Computed values

| crystal | space group | case | theory | result |
|---|---|---|---|---|
| C₁₈H₁₅ClO₄ | No. 4 | - | r2SCAN+rVV10 shifted to the HSE06 gap | n∞ 1.72; high-frequency dielectric constant 2.96; refractive index at 589 nm 1.76; long-wavelength birefringence 0.172; optical birefringence at 589 nm 0.194; Abbe number Vd 23 |
| Ru3Ga2Ge | Cmmm | - | r²SCAN | perceptual lightness L* 68; a* -6; yellowness (b*) -10; CIELAB chroma C* 11 |
| NpBrClF | No. 160 | - | r2SCAN+rVV10 | hull distance 17 meV per atom; atomization energy per atom 5.04 eV/atom; crystal density 6.29 g/cm3; formation energy with SOC -2.822 eV/atom |
| Hf(HPO4)2·H2O | P21/c | - | r2SCAN+rVV10 | bulk modulus B0 24 GPa |
| Sr₂Co₂O₅ | No. 8 | - | r2SCAN+U | volume scaling exponent of the magnetic moment 0.27; bulk modulus 75.3 GPa |
| MnPd6Ga3 | P21/m | - | r²SCAN | volume per atom 14.7 Å^3/atom |
| Ag₂Cr₂SnS₆ | No. 12 | 300 K | r²SCAN | heat-carrier mean free path (median) 36 nm; median velocity of the phonons responsible for heat conduction 2.7 km/s; median lifetime of heat-carrying phonons 12 ps |
| CaAg₂Ga | No. 62 | - | r²SCAN | volume per atom 20.7 Å^3/atom |
| KHSe₃ | No. 2 | (100) facet, slab thickness = 18.9 Å | LDA | calculated energy band gap 0.82 eV |
| Cs₂SiP₂ | No. 72 | - | diffusion Monte Carlo on cohesion (with LDA's fixed nodes) | atomisation energy per atom calculated with diffusion QMC 3.20 eV/atom |
| CoPN₂ | No. 43 | - | r²SCAN | volume per atom 9.5 Å^3/atom |
| ScHfPSe | No. 160 | - | r²SCAN | modulus of rigidity 60.2 GPa; elastic modulus (E) 152 GPa; Poisson's ratio ν 0.26; crystal density 7.16 g/cm3; bulk modulus 106 GPa; universal anisotropy index (5G_V/GR + KV/KR − 6) 0.31 |
| Cs2Tl2PtO6 | C2/m | - | r2SCAN shifted to the HSE06 gap | n∞ 2.25; high-frequency dielectric constant 5.07; refractive index at 589 nm 2.41; long-wavelength birefringence 0.345; optical birefringence at 589 nm 0.466; photon energy at which the direct absorption coefficient reaches 1 μm⁻¹ 2.93 eV |
| BaGeSb | No. 187 | - | WC | calculated energy band gap 0.00 eV |
| TiNbP | No. 62 | - | r²SCAN | relative increase in electrical resistivity with temperature at 300 K 0.40 % per K; 77 K resistivity 3.5 μΩ·cm; electrical resistivity ρ at 300 K of a 8 nm wire oriented along the most favourable of the three axes 57 μΩ·cm; current-weighted electron mean free path at 300 K 7.8 nm; τ_Drude (300 K) 18 fs; electronic contribution to the thermal conductivity at 300 K (Wiedemann–Franz law) 21 W/(m·K) |
| SrIr2P2 | P3221 | - | r²SCAN | electron effective mass m* 0.77 mₑ |